Simulation summary

Q: What does r²SCAN+U give for O11Ti6 (P-1)?
A: The closest Ti–O contact distance is 1.87 Å.

Q: What does r²SCAN give for RuZn7 (Fm-3m)?
A: The closest Ru–Zn contact distance is 2.69 Å and the Zn–Zn nearest-neighbor distance is 2.69 Å.

Q: What does r²SCAN+U give for LaNaNiO6W (P21/m)?
A: The closest W–O contact distance is 1.81 Å, the closest Ni–O contact distance is 2.04 Å, the closest La–O contact distance is 2.37 Å and the closest Na–O contact distance is 2.39 Å.

Task: estimate the r²SCAN result for BaRe2O8·H2O (P-1).
Answer: closest O–H contact distance 0.97 Å, closest Re–O contact distance 1.72 Å and closest Ba–O contact distance 2.71 Å

Q: What does r²SCAN give for ClCs6Hg2 (P21/c)?
A: The closest Cs–Cl contact distance is 3.43 Å and the closest Cs–Hg contact distance is 3.85 Å.

Task: estimate the r²SCAN+U result for Fe5Si3O12 (Cc).
Answer: closest Si–O contact distance 1.64 Å and closest Fe–O contact distance 1.99 Å

Task: estimate the r²SCAN result for AgPt2Rh (P4/mmm).
Answer: closest Rh–Pt contact distance 2.73 Å and Ag–Ag nearest-neighbor distance 2.77 Å

Task: estimate the r²SCAN result for Mg5Rh2 (P63/mmc).
Answer: closest Mg–Rh contact distance 2.58 Å

Q: What does r²SCAN+U+rVV10 give for Cl6K2MnRb (P21/c)?
A: The closest Mn–Cl contact distance is 2.31 Å, the closest K–Cl contact distance is 3.07 Å and the closest Rb–Cl contact distance is 3.17 Å.

Task: estimate the r²SCAN+rVV10 result for CH6Br3CaP (P1).
Answer: closest C–H contact distance 1.09 Å, closest P–H contact distance 1.39 Å, closest H–Br contact distance 2.56 Å and closest Ca–Br contact distance 2.87 Å

Q: What does r²SCAN+rVV10 give for Na8Sb2Po (Immm)?
A: The Na–Na nearest-neighbor distance is 3.12 Å, the closest Na–Sb contact distance is 3.15 Å and the closest Na–Po contact distance is 3.20 Å.

Task: estimate the r²SCAN result for Al2Cu4La (I4/mmm).
Answer: Cu–Cu nearest-neighbor distance 2.45 Å, Al–Al nearest-neighbor distance 2.62 Å and closest La–Cu contact distance 2.84 Å